According to r²SCAN+SOC, MgSb2Te4 (R-3m) (remark: The undoped crystal's own electrons and holes change the coefficient by 10 μV/K or more up to 10¹⁸ per cm³ at 600 K and up to 10¹⁹ at 900 K, and the second set's often at heavier doping and lower temperature too. Those values, of which some even have their sign reversed, hang on the gap, and on giving electrons and holes the same relaxation time. r2SCAN usually makes a gap too narrow. HSE06 gives these bands a gap of 0.48 eV) has an intrinsic electrical conductivity in the a direction divided by the relaxation time at 300 K of 0.0012 ×10¹⁸ per Ω m s, an intrinsic electrical conductivity in the a direction divided by the relaxation time at 600 K of 0.097 ×10¹⁸ per Ω m s, an intrinsic electrical conductivity in the a direction divided by the relaxation time at 900 K of 0.63 ×10¹⁸ per Ω m s, an intrinsic c-axis conductivity per unit relaxation time (σ_c/τ) at T = 300 K of 0.00039 ×10¹⁸ per Ω m s, an intrinsic c-axis conductivity per unit relaxation time (σ_c/τ) at T = 600 K of 0.035 ×10¹⁸ per Ω m s and an intrinsic c-axis conductivity per unit relaxation time (σ_c/τ) at T = 900 K of 0.27 ×10¹⁸ per Ω m s.
According to DFT-r2SCAN, GaAl2CrS6 (C2/c) (temperature: 300 K) has a phonon frequency at 50% of cumulative κ_lat (grain size 100 nm) of 63 cm⁻¹ and a phonon frequency at 90% of cumulative κ_lat (grain size 100 nm) of 200 cm⁻¹.